Calculated properties

Ba2Rh2Zn in C2/c by PBEsol+DMFT -> linear specific heat coefficient γ 4.890 mJ/(mol K²)
TiW2Al5 in P4/mmm, No. 123, uniaxially strained by -0.5% along [110] by PBEsol+DMFT -> linear specific heat coefficient γ 10.400 mJ/(mol K²)
Nb2CrB6 in P6/mmm, on the lattice of V2CrB6 by PBEsol+DMFT -> linear specific heat coefficient γ 13.203 mJ/(mol K²)
TaRuCoZn in F-43m, No. 216 by PBEsol+DMFT -> linear specific heat coefficient γ 1.364 mJ/(mol K²)